Computed values

Q: What does PET-OMat-S (machine-learned potential) give for Hf8N5 (P-4m2)?
A: The cell volume V (13 atoms) is 186.6 Å³.

Task: estimate the PBEsol result for GeMoS3 (P21/m).
Answer: cell volume V 180.2 Å³ and number of atoms in the cell 10

Q: What does WC give for AlNaSe$_2$S (Cm, no. 8)?
A: The cell volume is 232.0 Å³ and the number of formula units Z is 2.

Q: What does r2SCAN give for Sn$_2$GaAu$_2$ (Cmc2$_1$, no. 36)?
A: The volume of the conventional unit cell is 481.3 Å³ and the number of atoms in the cell is 20.

Q: What does PET-OMAD-S (machine-learned potential) give for NbPt2 (Immm)?
A: The conventional cell volume (6 atoms) is 93.21 Å³ and the volume per atom is 15.54 Å³.

Q: What does PET-OMAD-S+D3(BJ) (machine-learned potential) give for CdCsCl$_2$Br (P4/mmm, no. 123)?
A: The volume of the conventional unit cell (5 atoms) is 143.7 Å³.

Q: What does r2SCAN give for AlLa2 (P4/mmm)?
A: The volume of the unit cell (Z = 2) is 185.4 Å³.

Task: estimate the PBEsol result for Cs2NaVO4 (P21/m).
Answer: conventional cell volume 304.4 Å³, number of atoms in the cell 16 and volume per atom 19.03 Å³

Task: estimate the HSE06 result for YCa$_2$Se$_3$ (P$\bar{3}$m1, no. 164).
Answer: volume of the unit cell (Z = 1) 150.5 Å³ and volume per atom 25.08 Å³

Task: estimate the r²SCAN+rVV10 result for cubic BiRb$_3$ (Fm$\bar{3}$m, no. 225).
Answer: volume of the unit cell 703.2 Å³ and number of atoms in the cell 16

Task: estimate the SevenNet-0 (machine-learned potential) result for Ga$_2$ZnSiO$_6$ (P4/mmm, no. 123).
Answer: conventional cell volume (10 atoms) 102.5 Å³

Task: estimate the PET-OMAD-S (machine-learned potential) result for PtSrSbAs (Cm, no. 8).
Answer: unit cell volume (32 atoms) 770.2 Å³

Q: What does r2SCAN give for magnesium sulfide (MgS) (F$\bar{4}$3m, no. 216)?
A: The cell volume is 180.7 Å³ and the number of atoms in the cell is 8.

Q: What does PBE give for filled skutterudite Ru$_4$LaAs$_{12}$?
A: The cell volume V (34 atoms) is 636.9 Å³ and the volume per atom is 18.73 Å³.

Q: What does PET-OMAD-S (machine-learned potential) give for Sn$_4$Cu$_3$Au (P2/m, no. 10)?
A: The volume of the conventional unit cell (Z = 1) is 154.6 Å³.

Q: What does rev-vdW-DF2 give for 2H-tungsten disulfide?
A: The unit-cell volume is 107.9 Å³, the number of atoms in the cell is 6 and the volume per atom is 17.98 Å³.

Q: What does vdW-DF2 give for HgMgSe2 (Pmmn)?
A: The unit cell volume (8 atoms) is 245.8 Å³.

Task: estimate the r2SCAN result for MnIn4 (Im-3m).
Answer: unit cell volume (Z = 2) 243.1 Å³ and volume per atom 24.31 Å³

Q: What does HSE06 give for InPd$_5$Sc$_4$ (P4/mmm, no. 123)?
A: The unit cell volume (10 atoms) is 179.2 Å³ and the volume per atom is 17.92 Å³.

Q: What does r²SCAN+rVV10 give for GeSiN$_2$ (P3m1, no. 156)?
A: The unit cell volume is 50.40 Å³ and the number of formula units Z is 1.

Q: What does HSEsol give for CuPtBa$_2$Sb$_2$ (P$\bar{6}$m2, no. 187)?
A: The unit-cell volume is 172.1 Å³ and the number of formula units Z is 1.

Task: estimate the PBE result for rock-salt calcium telluride (Fm$\bar{3}$m, no. 225).
Answer: unit-cell volume (8 atoms) 262.0 Å³

Task: estimate the optB86b-vdW result for barium nickel tungstate (Ba$_2$NiWO$_6$) (Fm$\bar{3}$m, no. 225).
Answer: unit cell volume 524.0 Å³ and number of atoms in the cell 40

Task: estimate the r2SCAN result for V2Sb (I4/mmm).
Answer: cell volume V 231.6 Å³ and number of atoms in the cell 12